Formula; Symmetry; Method; Result
Sr₂Tc₂Ge₂N; C2/m; DFT-r2SCAN; "nitrogen 2p occupation number per atom 4.1; normalized first moment of the occupied N 2p projected density of states about EF -5.05 eV"
Ag₃Au₄Ga₂; C2/m; DFT-r2SCAN; "gallium 4p occupation number per atom 2.5; normalized first moment of the occupied Ga 4p projected density of states about EF -3.92 eV"
C₈H₆BrIN₂O₃; P1̄; r2SCAN+rVV10; "carbon 2p occupation number per atom 2.6; barycentre of the filled part of the C 2p band referenced to the valence band edge Ev -5.19 eV; hydrogen 1s occupation number per atom 0.6; barycentre of the filled part of the H 1s band referenced to the valence band edge Ev -5.72 eV; oxygen 2p occupation number per atom 4.5; barycentre of the filled part of the O 2p band referenced to the valence band edge Ev -3.61 eV"
C19H13ClN2O2; P-1; r2SCAN+rVV10; "carbon 2p occupation number per atom 2.7; barycentre of the filled part of the C 2p band referenced to the valence band edge Ev -5.50 eV; hydrogen 1s occupation number per atom 0.7; barycentre of the filled part of the H 1s band referenced to the valence band edge Ev -6.27 eV; oxygen 2p occupation number per atom 4.5; barycentre of the filled part of the O 2p band referenced to the valence band edge Ev -4.72 eV"
KTlAl2I8; R-3; r2SCAN+rVV10; "iodine 5p occupation number per atom 5.3; barycentre of the filled part of the I 5p band referenced to the valence band edge Ev -1.35 eV"
YFe₄Ge₆; I4̄2m; DFT-r2SCAN; "yttrium 4d occupation number per atom 2.2; normalized first moment of the occupied Y 4d projected density of states about EF -3.31 eV; iron 3d occupation number per atom 7.0; normalized first moment of the occupied Fe 3d projected density of states about EF -2.05 eV; germanium 4s occupation number per atom 1.5; normalized first moment of the occupied Ge 4s projected density of states about EF -8.84 eV"
CaPdPtGa₂; P4/nmm; DFT-r2SCAN; "gallium 4p occupation number per atom 2.3; normalized first moment of the occupied Ga 4p projected density of states about EF -3.33 eV"
BaYAu2Sb2; P-3m1; r2SCAN+rVV10; "barium 5p occupation number per atom 6.0; normalized first moment of the occupied Ba 5p projected density of states about EF -14.41 eV; yttrium 4d occupation number per atom 2.2; normalized first moment of the occupied Y 4d projected density of states about EF -2.94 eV; gold 5d occupation number per atom 9.7; normalized first moment of the occupied Au 5d projected density of states about EF -5.44 eV"